Computed values

Crystal, Symmetry, System, Theory, Isotopically pure lattice thermal conductivity [W/(m K)], Isochoric heat capacity [MJ/(m³ K)], Heat capacity weighted anharmonic linewidth percent of frequency, Cubic forces at classical thermal displacements percent of harmonic
Mg₄P₆N₁₂Se, I4̄3m, calculated at 600 K, r2SCAN, 14, 2.76, 1.3, 16
Zn4P6N12S, I-43m, at 600 K, r2SCAN, 13, 2.93, 1.6, 16